Computed values

* ZrCl4 [P2/c]: PET-OMAD-S+D3(BJ) (machine-learned potential) cell volume (10 atoms) 256.1 Å³
* olivine-type Mn2GeTe4: r²SCAN unit cell volume (28 atoms) 821.2 Å³
* trigonal Cd2SSe [#156]: PET-MAD-S 1.6 (machine-learned potential) conventional cell volume 108.1 Å³, number of atoms in the cell 4
* rhombohedral BiRuO3 [#161]: GGA-PBE cell volume V (hexagonal axes) 370.6 Å³, number of atoms in the cell 30, volume per atom 12.35 Å³
* Ga4SbP3 [P-43m]: GFN1-xTB (tight binding) conventional cell volume (8 atoms) 191.4 Å³
* Sc2GaAlS6 [R3]: GGA-PBEsol conventional cell volume (hexagonal axes) 577.3 Å³, number of atoms in the cell 30, volume per atom 19.24 Å³
* Mo3IrO8 [P2/m]: GGA-PBEsol conventional cell volume (Z = 1) 132.8 Å³, volume per atom 11.06 Å³
* LuTaN2 [P63/mmc]: MACE-MPA-0 (machine-learned potential) cell volume (8 atoms) 91.93 Å³
* monoclinic Ba2SrIn2AsP3 [#8]: MACE-MPA-0+D3(BJ) (machine-learned potential) cell volume 507.7 Å³, number of atoms in the cell 18
* tetragonal Ni4SeTe3 [#99]: rev-vdW-DF2 cell volume V 156.5 Å³, number of atoms in the cell 8
* KLuW2O8 [C2/c]: r²SCAN unit cell volume 618.2 Å³, number of formula units Z 4, volume per atom 12.88 Å³
* orthorhombic GdReO4Br2 [#63]: r2SCAN+rVV10 unit cell volume 877.4 Å³, number of formula units Z 4
* trigonal KMgAlCl6 [#163]: r2SCAN+rVV10 conventional cell volume 461.7 Å³, number of formula units Z 2, volume per atom 25.65 Å³
* γ-copper(I) bromide [#216]: OFR2 unit cell volume (8 atoms) 174.4 Å³, volume per atom 21.80 Å³
* monoclinic ZrTiTa4Mo6 [#12]: r2SCAN+SOC unit cell volume (24 atoms) 402.2 Å³, volume per atom 16.76 Å³
* trigonal silver gallium sulfide [#156]: SCAN+rVV10 unit cell volume (4 atoms) 74.02 Å³